## monoclinic Sr2AcBiO6 [#14]
DFT-r2SCAN results
average Bader charge of Sr: 1.62 e
average Bader charge of Bi: 2.57 e
average Bader charge of Ac: 2.24 e
average Bader charge of O: -1.34 e

## RbLuO2 [R-3m], Ce on Lu's site, in the growth that favours it most
r2SCAN with HSE06 band edges results
E_f(q = +1, EF = E_VBM): -3.03 eV
E_f(q = 0, EF = E_VBM): 0.31 eV
E_f(q = -1, EF = E_VBM): 5.70 eV

## Mg2SnF6 [P-31m], holes
r2SCAN + spin-orbit coupling results
thermopower at 600 K for a doping level of 1e+18 cm⁻³: 708 μV K⁻¹
thermopower at 600 K for a doping level of 1e+19 cm⁻³: 510 μV K⁻¹
thermopower at 600 K for a doping level of 1e+20 cm⁻³: 316 μV K⁻¹
thermopower at 600 K for a doping level of 1e+21 cm⁻³: 149 μV K⁻¹

## trigonal SrPdIrO6 [#163]
r2SCAN and HSE06 results
frequency ω of the strongest infrared-active mode: 504 1/cm
band strength A of the most intense IR absorption: 5097 km/mol
total infrared intensity: 8099 km/mol
highest longitudinal-optic (LO) polar mode frequency: 678 1/cm

## hexagonal Mo3Te2Se4 [#187]
DFT-HSE06 results
calculated minimum direct energy gap: 0.97 eV
calculated energy gap including spin-orbit interaction: 0.78 eV
calculated smallest direct gap including spin–orbit coupling (SOC): 0.78 eV

## tetragonal Mg3Sc2Ru [#123]
TM results
density of states within about 0.2 eV of the Fermi energy: 0.440 states/eV per atom

## C11H7ClFN3O [P-1]
r2SCAN+rVV10 results
valence-band separation Ev1 − Ev2: 0.14 eV

## C15 YFe2 [Fd-3m]
DFT-r2SCAN results
mass per unit volume: 6.68 g/cm3
signed distance to the hull of all other phases (positive above): 56 meV atom⁻¹
E_coh: 4.44 eV atom⁻¹
DOS(EF): 1.14 per eV per atom

## Ni2Si(P2O7)2 [C2/c]
r2SCAN+U results
constant-volume specific heat capacity at 298 K: 0.660 kJ/(kg K)

## hexagonal BN, migration of the Co interstitial, singly positive, unpaired electrons: 2
DFT-r2SCAN results
Em in the (0 0 1) plane: 0.76 eV

## rhombohedral Li2CoMn3O8 [#166]
r2SCAN+U results
elastic constant C11: 268 GPa
elastic constant C12: 80.4 GPa
elastic constant C13: 60.5 GPa
elastic constant C33: 195 GPa
elastic constant C44: 48.4 GPa
elastic constant C14: 13.5 GPa

## tetragonal Rb2Pu2O5 [#123]
DFT-r2SCAN results
conduction-band density-of-states effective mass: 7.8 m_0
Nc at 300 K: 5.4e+20 cm⁻³
splitting between the lowest CB and the next like-spin CB: 0.06 eV
hole effective mass: 3.3 m_0
m*_DOS,h: 4.1 m_0
NV (300 K): 2.1e+20 cm⁻³